Calculated properties

Mg2Si5N8 (Pmn21) | DFT-r2SCAN | unit cell volume (Z = 2): 312.0 Å³
TiRu3Al2 (P-3m1) | DFT-PBEsol | cell volume V (6 atoms): 80.99 Å³